intermetallic ErZr2Sn in Cmcm, (0 1 0) surface plane; RPA, on RPBE's structures; CO adsorption energy E_ads calculated within the random-phase approximation (RPA) -0.73 eV